Calculated properties

When Hg3AsS4Br in P6_3mc, No. 186 is calculated with DFT (r2SCAN), the crystal cohesive energy is 2.22 eV/atom.

We ran r2SCAN+rVV10 on α-MoO3 in Pnma and found that its crystal cohesive energy is 5.71 eV/atom. In the lab, it shows a cohesive energy of 5.5367 eV per atom (rhombic, 0 K).

We ran r2SCAN+rVV10 on Sr4V2O4(Se2O5)(SeO3)4 in Fdd2, No. 43 and found that its crystal cohesive energy is 4.81 eV/atom.

When FeTe2O5Br in P21/c is calculated with DFT (r2SCAN), the crystal cohesive energy is 3.90 eV/atom.

We ran r2SCAN+rVV10 on rock-salt ThN in Fm-3m and found that its crystal cohesive energy is 7.37 eV/atom. As measured, it has a cohesive energy of 7.39 eV per atom (heats of formation).

When cubic perovskite calcium titanate is calculated with DFT (r2SCAN), the crystal cohesive energy is 6.44 eV/atom.